Simulation summary

We ran DFT (LDA) on Ca2MgPt4Ge3 (P-4m2) and found that its unit cell volume (Z = 1) is 181.2 Å³. When W4CuAgGa2 (Pm) is calculated with DFT-PBEsol, the unit cell volume (8 atoms) is 122.3 Å³ and the volume per atom is 15.29 Å³. When NbSiSb (P4/nmm) is calculated with rev-vdW-DF2, the unit cell volume (6 atoms) is 110.0 Å³ and the volume per atom is 18.33 Å³. We ran PBEsol+D3(BJ) on Sb2Te3 (antimony telluride) (R-3m, rhombohedral) and found that its unit cell volume (hexagonal axes) is 446.8 Å³ and its number of atoms in the cell is 15. When Sc2BiN (P4/nmm, tetragonal) is calculated with DFT-r2SCAN, the unit cell volume (8 atoms) is 155.4 Å³. When SiC (silicon carbide) (Ama2, orthorhombic) is calculated with rev-vdW-DF2, the unit cell volume (16 atoms) is 181.3 Å³. We ran DFT (LDA) on Pd2Pt4Ge3 (Amm2, orthorhombic) and found that its unit cell volume is 265.2 Å³ and its number of formula units Z is 2. We ran DFT-PBEsol on B3AlNP3 (Amm2, orthorhombic) and found that its unit cell volume is 186.9 Å³ and its number of atoms in the cell is 16. We ran PET-OMAD-S+D3(BJ) (machine-learned potential) on Cd2HgIn3Sb3S3 (Cm, monoclinic) and found that its unit cell volume (Z = 2) is 692.2 Å³. When K3TaTe4 (I-43m, cubic) is calculated with DFT-PBE, the unit cell volume is 648.3 Å³ and the number of atoms in the cell is 16. When SnSi2 (Imm2, orthorhombic) is calculated with DFT-PBE, the unit cell volume is 301.8 Å³, the number of atoms in the cell is 12 and the volume per atom is 25.15 Å³. When In2Ti2O7 (C2/m) is calculated with DFT-HSE06, the unit cell volume (22 atoms) is 300.5 Å³. We ran PET-OMat-S (machine-learned potential) on SrMg2Sn2 (I4/mmm) and found that its unit cell volume is 287.6 Å³ and its number of formula units Z is 2. When Rb2RuO4 (Pnma) is calculated with DFT-r2SCAN, the unit cell volume is 556.1 Å³ and the number of atoms in the cell is 28. We ran vdW-DF2 on SiSn (P3m1, trigonal) and found that its unit cell volume is 185.9 Å³ and its number of atoms in the cell is 6. We ran DFT-r2SCAN on Sr15LaCr15TaO64 (P-4, tetragonal) and found that its unit cell volume (Z = 1) is 1334 Å³ and its volume per atom is 13.90 Å³.